{"compound": "RhPt2Al4", "space_group": "R-3m", "method": "optPBE-vdW", "unit-cell volume (hexagonal axes) [Å³]": 326.3, "number of atoms in the cell": 21}
{"compound": "V₂Se₈I", "space_group": "I422", "method": "PBE", "unit-cell volume (Z = 4) [Å³]": 1196}
{"compound": "Ba₁₆HgPt₇O₂₄", "space_group": "Amm2", "method": "HSE06", "unit-cell volume [Å³]": 1702, "number of formula units Z": 2}
{"compound": "Ag2ZnS2", "space_group": "P21/c", "method": "PBEsol", "unit-cell volume [Å³]": 184.4, "number of atoms in the cell": 10}
{"compound": "Ta3Nb4", "space_group": "I4/mmm", "method": "PBEsol", "unit-cell volume [Å³]": 246.3, "number of formula units Z": 2, "volume per atom [Å³]": 17.59}
{"compound": "LiFe₄₇Ge₁₆", "space_group": "I4/mmm", "method": "r²SCAN", "unit-cell volume [Å³]": 1576, "number of formula units Z": 2, "volume per atom [Å³]": 12.31}
{"compound": "cerium oxyselenide", "space_group": "P-3m1", "method": "SOGGA", "unit-cell volume (Z = 1) [Å³]": 91.59, "volume per atom [Å³]": 18.32}
{"compound": "β-krypton(II) fluoride", "space_group": "P4₂/mnm", "method": "r2SCAN+D3(BJ)", "unit-cell volume [Å³]": 118.8, "number of formula units Z": 2}
{"compound": "RbIr₄In₆", "space_group": "P-6m2", "method": "r2SCAN+rVV10", "unit-cell volume (Z = 1) [Å³]": 228.0, "volume per atom [Å³]": 20.73}
{"compound": "CaZr₄As₅", "space_group": "R-3m", "method": "r²SCAN", "unit-cell volume (hexagonal axes) [Å³]": 640.2, "number of formula units Z": 3}
{"compound": "hexagonal trilithium phosphide", "space_group": "P6₃/mmc", "method": "MS2", "unit-cell volume [Å³]": 112.9, "number of formula units Z": 2}
{"compound": "gallium sesquioxide", "space_group": "R-3", "method": "r²SCAN", "unit-cell volume (hexagonal axes, 30 atoms) [Å³]": 302.7}
{"compound": "SrBi₂O₆", "space_group": "P-31m", "method": "r²SCAN", "unit-cell volume (Z = 1) [Å³]": 144.3}
{"compound": "TlCO₃", "space_group": "R-3", "method": "r2SCAN+rVV10", "unit-cell volume (hexagonal axes) [Å³]": 430.8, "number of formula units Z": 6, "volume per atom [Å³]": 14.36}
{"compound": "La₄BiSe₂S", "space_group": "Imma", "method": "r2SCAN+rVV10", "unit-cell volume [Å³]": 943.7, "number of formula units Z": 4}
{"compound": "magnesium metaborate", "space_group": "C2/c", "method": "r2SCAN+rVV10", "unit-cell volume [Å³]": 217.2, "number of formula units Z": 4, "volume per atom [Å³]": 7.756}
{"compound": "beta-MoGe2", "space_group": "I4/mmm", "method": "r²SCAN", "unit-cell volume (Z = 2) [Å³]": 90.24}
{"compound": "elemental iron", "space_group": "Fm-3m", "method": "EAM (force field)", "unit-cell volume (4 atoms) [Å³]": 48.92}
{"compound": "C15 ScAl2", "space_group": "Fd-3m", "method": "r²SCAN", "unit-cell volume (24 atoms) [Å³]": 430.8, "volume per atom [Å³]": 17.95}
{"compound": "Nb₂VNi", "space_group": "Ama2", "method": "PBEsol", "unit-cell volume (16 atoms) [Å³]": 235.8, "volume per atom [Å³]": 14.74}
{"compound": "MoO2", "space_group": "Fm-3m", "method": "r2SCAN+D3(BJ)-ATM", "unit-cell volume [Å³]": 118.8, "number of atoms in the cell": 12}
{"compound": "PuIn₂", "space_group": "Fd-3m", "method": "mBEEF", "unit-cell volume (24 atoms) [Å³]": 604.4}
{"compound": "Cu₂C₂N₂SeS", "space_group": "P3m1", "method": "SevenNet-l3i5 (machine-learned potential)", "unit-cell volume [Å³]": 301.1, "number of formula units Z": 2}
{"compound": "KLa₃Te₄", "space_group": "I4/mmm", "method": "r2SCAN+rVV10", "unit-cell volume (Z = 2) [Å³]": 556.8}